DFT results

## hexagonal Zr<sub>3</sub>N (P6<sub>3</sub>22)
GGA-PBEsol results
unit-cell volume: 142.5 Å³
number of atoms in the cell: 8
volume per atom: 17.81 Å³

## monoclinic Y<sub>3</sub>CNF<sub>2</sub> (P2<sub>1</sub>/m)
r²SCAN results
unit cell volume (Z = 2): 206.2 Å³

## monoclinic Ag<sub>2</sub>In<sub>2</sub>Te<sub>3</sub>S (C2)
r2SCAN+rVV10 results
cell volume: 493.1 Å³
number of formula units Z: 2

## Ag2Au3Al2 (C2/m)
r²SCAN results
unit-cell volume: 243.6 Å³
number of formula units Z: 2
volume per atom: 17.40 Å³

## monoclinic CsCu<sub>2</sub>IBrCl (P2<sub>1</sub>/m)
r2SCAN+rVV10 results
unit-cell volume: 344.6 Å³
number of atoms in the cell: 12
volume per atom: 28.72 Å³

## ZnSbAs (P3m1)
LDA results
unit cell volume (3 atoms): 61.53 Å³

## La4TiAsTe2 (P2/m)
r²SCAN results
cell volume V (Z = 1): 265.4 Å³

## TaNbAsP (Pmm2)
HSE results
cell volume V: 131.3 Å³
number of atoms in the cell: 8

## LaAgSn (P63mc)
r²SCAN results
unit cell volume: 160.8 Å³
number of formula units Z: 2

## Ti3Ta (Pmmn)
r²SCAN results
volume of the conventional unit cell: 139.5 Å³
number of atoms in the cell: 8

## monoclinic MgSnZn<sub>2</sub>Te<sub>4</sub> (C2/m)
r²SCAN results
unit cell volume (16 atoms): 419.5 Å³

## orthorhombic TaVSn<sub>2</sub> (Imm2)
GGA-PBEsol results
volume of the conventional unit cell (Z = 6): 505.5 Å³

## orthorhombic TaAg<sub>3</sub>Pt<sub>5</sub> (Imm2)
EAM (force field) results
unit cell volume: 279.3 Å³
number of formula units Z: 2

## SiS2 (P3221)
r2SCAN-L results
conventional cell volume: 192.1 Å³
number of formula units Z: 3
volume per atom: 21.34 Å³

## monoclinic GePb<sub>2</sub>O<sub>6</sub> (C2)
GGA-PBEsol results
cell volume V (Z = 2): 237.0 Å³

## trigonal ZrTa<sub>2</sub>Mo<sub>6</sub> (P-31m)
MS1 results
unit cell volume (Z = 1): 148.6 Å³

## orthorhombic MoRhB (Pnma)
r²SCAN results
unit cell volume: 139.4 Å³
number of atoms in the cell: 12

## InAlN2 (R-3m)
PW91 results
unit cell volume (hexagonal axes): 128.3 Å³
number of formula units Z: 3

## hexagonal Cu<sub>3</sub>Al (P6<sub>3</sub>/mmc)
r²SCAN results
unit-cell volume: 96.44 Å³
number of formula units Z: 2

## rhombohedral Na<sub>2</sub>CuBe<sub>3</sub>P<sub>3</sub> (R3m)
r2SCAN+rVV10 results
volume of the conventional unit cell (hexagonal axes): 425.0 Å³
number of atoms in the cell: 27

## rhombohedral SnGeBi<sub>2</sub>Te<sub>5</sub> (R3m)
optB86b-vdW results
unit cell volume (hexagonal axes): 890.4 Å³
number of formula units Z: 3
volume per atom: 32.98 Å³

## orthorhombic PdSbAs (Pmn2<sub>1</sub>)
HSE results
volume of the conventional unit cell (6 atoms): 125.7 Å³

## Co8RhS8 (Fm-3m)
r²SCAN results
unit cell volume: 950.0 Å³
number of atoms in the cell: 68
volume per atom: 13.97 Å³

## tetragonal Pb<sub>2</sub>NbRuO<sub>6</sub> (P4/mmm)
GGA-PBE results
volume of the conventional unit cell (Z = 1): 131.8 Å³

## cubic ScW<sub>2</sub> (Fd-3m)
r²SCAN results
cell volume V: 441.4 Å³
number of formula units Z: 8
volume per atom: 18.39 Å³

## orthorhombic CsY<sub>2</sub>F<sub>7</sub> (Cmmm)
r²SCAN results
unit-cell volume: 353.9 Å³
number of atoms in the cell: 20

## monoclinic CoFe<sub>2</sub>Se<sub>4</sub> (C2/m)
GGA-PBEsol results
volume of the unit cell (Z = 2): 213.8 Å³
volume per atom: 15.27 Å³

## w-BN (P63mc)
LDA results
unit-cell volume: 23.12 Å³
number of formula units Z: 2

## Cs2NaLiMn2Te4 (C222)
PET-OMat-S (machine-learned potential) results
remark: not the ground state
cell volume: 697.7 Å³
number of formula units Z: 2

## rhombohedral SiGe (R-3m)
LDA results
unit cell volume (hexagonal axes): 249.0 Å³
number of formula units Z: 6

## trigonal SrMg<sub>2</sub>SbBi (P3m1)
GGA-PBEsol results
unit-cell volume (5 atoms): 152.5 Å³

## monoclinic TaNb<sub>2</sub>AsO<sub>10</sub> (Pm)
PET-OMat-S (machine-learned potential) results
unit cell volume (14 atoms): 231.7 Å³